DFT results

At the derived from HSE06, and from the study of self-trapping (r2SCAN, with the carrier's self-interaction removed), with any spin-orbit correction level, SrZrGeO5 (space group C2/c) shows a theoretical energy gap, corrected for any spin-orbit coupling, minus the depth of the self-trapped electron state below the CBM of 3.50 eV.